First-principles data

At the r²SCAN+rVV10 level, a randomly mixed alloy of CdxZn1−xSnAs2 (x = 0.1) [I-42d, tetragonal] shows a mixing energy of 2.5 meV/atom, an interaction parameter of 0.111 eV per shared site, a density of 5.57 g/cm³ and a volume above Vegard's law of 0.0 %.

According to r²SCAN+rVV10, a random alloy of Cu2ZnSi0.667Ge0.333Te4 [I-42m] has a mixing energy of 0.3 meV/atom, an interaction parameter of 0.011 eV per shared site, a density of 5.87 g/cm³ and a volume above Vegard's law of 0.0 %.

According to DFT-r2SCAN, a random alloy of Cu2Cd0.917Mg0.083SiSe4 [Pmn21] has a mixing energy of 0.1 meV/atom, an interaction parameter of 0.012 eV per shared site, a density of 5.35 g/cm³ and a volume above Vegard's law of 0.0 %.

According to DFT-r2SCAN, a randomly mixed alloy of (AlxLu1−x)2O3 (x = 0.979) [R-3c, rhombohedral] has a mixing energy of 15.6 meV/atom, an interaction parameter of 1.917 eV per shared site, a density of 4.18 g/cm³ and a volume above Vegard's law of 0.1 %.